Computed values

r²SCAN shifted to the HSE06 gap run on Na5ReN4 (sodium rhenium nitride) (Pmmn) finished: refractive index along the a axis at 589 nm = 2.13, refractive index for 589 nm light polarised parallel to the b-axis = 2.18, nc(589 nm) = 2.08